First-principles data

PBEsol run on Hf2Cd (I4/mmm) finished: D_calc = 12.43 g/cm^3, mean nearest-neighbour (NN) spacing = 3.033 angstrom, unit cell dimension a = 3.037 angstrom, length of lattice vector c = 13.60 angstrom, ⟨d⟩ from the Cd site to its 12 NNs = 3.126 angstrom [expt.: a = 3.27, c = 11.88 Å (MoSi2 type)]
PBEsol run on Ta2CAs (P63/mmc) finished: D_calc = 13.37 g/cm^3, DOS at the Fermi level = 0.31 per eV per atom
rev-vdW-DF2 run on CdCl2-type Br₂Cd (R-3m) (remark: without LO-TO splitting) finished: highest optical phonon frequency at Γ = 159 cm⁻¹
r2SCAN+rVV10, from the optical spectrum run on LiPo₃Sr (Cmcm) finished: intraband plasma frequency = 5.92 eV
PBEsol run on inverse perovskite CInTi₃ finished: unit cell dimension a = 4.198 angstrom, D_calc = 6.069 g/cm^3, mean nearest-neighbour (NN) spacing = 2.273 angstrom, average distance from In to its 12 nearest neighbors = 2.969 angstrom [expt.: a = 4.199 Å (perovskite)]
PBE+U run on Fe₄Li₃O₈Sn (P-1) finished: unit cell dimension a = 6.028 angstrom, b-axis lattice constant = 6.031 angstrom, length of lattice vector c = 6.107 angstrom
LDA run on As₂K₅N₉O₄ (P1) finished: E_form = -0.89 eV atom⁻¹
r2SCAN run on CdO₆P₂ (I-4) finished: D_calc = 2.67 g/cm^3, energy relative to competing phases = 78 meV/atom, energy of cohesion = 4.86 eV atom⁻¹ [expt.: CdO6P2 (orthorhombic, P212121): density = 3.88 g/cm³ (X-ray diffraction)]